At the r²SCAN level, MnP-type palladium monogermanide (Pnma) shows a cell volume V (Z = 4) of 129.1 Å³ and a volume per atom of 16.14 Å³.

At the r²SCAN level, orthorhombic Al9Ti2Y3 (Immm) shows a volume of the unit cell of 550.8 Å³ and a number of atoms in the cell of 28.

According to GGA-PBEsol, LaInF6 (Fm-3m) has a cell volume V of 676.9 Å³ and a number of atoms in the cell of 32.

At the HISS level, orthorhombic AgPt (Fddd) shows a volume of the conventional unit cell of 258.5 Å³, a number of atoms in the cell of 16 and a volume per atom of 16.16 Å³.